Computed values

crystal, symmetry, method, result
SiO2 (silica), I-4, GGA-PBE, cell volume (24 atoms) 395.4 Å³
CoNi, P63/mmc, r²SCAN, volume of the unit cell 42.32 Å³; number of formula units Z 2
WV2CrN4, P-6m2, PET-OMat-S (machine-learned potential), volume of the conventional unit cell (Z = 1) 71.73 Å³; volume per atom 8.966 Å³
B3 beryllium telluride, -, r²SCANh, cell volume V 180.2 Å³; number of atoms in the cell 8